Cr2AlC MAX phase [P63/mmc] was studied in r2SCAN, where its Drude plasma energy ħΩ_p equals 2.75 eV, its rms electron group velocity at EF equals 2.76 ×10⁵ m/s, its product of resistivity and mean free path equals 19.2 ×10⁻¹⁶ Ω m², its minimum plasma energy ħω_p equals 1.43 eV, its maximum Drude plasma frequency equals 3.21 eV and its resistivity × MFP along the best axis equals 14.5 ×10⁻¹⁶ Ω m².
the Nd-Pd-Zn compound Nd6Pd13Zn4 [Im-3m] was studied in r2SCAN, where its Drude plasma energy ħΩ_p equals 2.99 eV, its rms electron group velocity at EF equals 4.56 ×10⁵ m/s and its product of resistivity and mean free path equals 25.7 ×10⁻¹⁶ Ω m².
Within r2SCAN, V5Mo2 [C2/m] is found to have a Drude plasma energy ħΩ_p of 5.01 eV, an rms electron group velocity at EF of 3.44 ×10⁵ m/s, a product of resistivity and mean free path of 7.55 ×10⁻¹⁶ Ω m², a minimum plasma energy ħω_p of 4.90 eV, a maximum Drude plasma frequency of 5.11 eV and a resistivity × MFP along the best axis of 7.25 ×10⁻¹⁶ Ω m².
Cu5ZnP (copper zinc phosphide) [P4/mmm] was studied in r2SCAN, where its Drude plasma energy ħΩ_p equals 6.57 eV, its rms electron group velocity at EF equals 8.03 ×10⁵ m/s, its product of resistivity and mean free path equals 9.45 ×10⁻¹⁶ Ω m², its minimum plasma energy ħω_p equals 6.50 eV, its maximum Drude plasma frequency equals 6.72 eV and its resistivity × MFP along the best axis equals 9.42 ×10⁻¹⁶ Ω m².